cubic silicon tetrachloride [I4̄3m, no. 217] (under an applied pressure of 2 GPa) was studied in G0W0+BSE, where its binding energy of the lowest direct exciton equals 2.220 eV, its energy of the lowest bright exciton equals 8.091 eV and its refractive index at 589 nm with excitons equals 1.657.